1. ScZrTiAl (No. 129): r²SCAN distance between the nearest titanium and aluminum atoms 2.94 Å, shortest Sc–Sc bond length 2.97 Å, distance between the nearest zirconium and aluminum atoms 2.97 Å
2. Y3Pt2AuZn3 (P-62m): r²SCAN distance between the nearest gold and zinc atoms 2.69 Å, distance between the nearest platinum and zinc atoms 2.76 Å, distance between the nearest yttrium and platinum atoms 2.93 Å
3. NiBrCl2 (No. 2): r2SCAN+U+rVV10 shortest Br–Br bond length 2.29 Å, distance between the nearest nickel and chlorine atoms 2.38 Å
4. ordered Cs0.5Li0.5Br (No. 129): r2SCAN+rVV10 distance between the nearest lithium and bromine atoms 2.48 Å, distance between the nearest cesium and bromine atoms 3.57 Å
5. Zr4GeSb7 (No. 6): r²SCAN distance between the nearest germanium and antimony atoms 2.79 Å, distance between the nearest zirconium and germanium atoms 2.87 Å, shortest Sb–Sb bond length 2.92 Å, distance between the nearest zirconium and antimony atoms 2.96 Å
6. Mg2PdAu2 (C2/m): r²SCAN distance between the nearest magnesium and palladium atoms 2.72 Å, distance between the nearest magnesium and gold atoms 2.74 Å
7. CuHg2AlSe4 (I-4): r2SCAN+rVV10 distance between the nearest copper and selenium atoms 2.39 Å, distance between the nearest aluminum and selenium atoms 2.40 Å, distance between the nearest mercury and selenium atoms 2.66 Å
8. YCd2 (No. 191): r²SCAN shortest Cd–Cd bond length 2.83 Å, distance between the nearest yttrium and cadmium atoms 3.33 Å